First-principles data

1. monoclinic LaY2Ni4Zn2 (C2/m, monoclinic): DFT-r2SCAN volume of the conventional unit cell 326.3 Å³, number of formula units Z 2
2. NaBaSF (P4/nmm): optB88-vdW volume of the conventional unit cell 181.0 Å³, number of atoms in the cell 8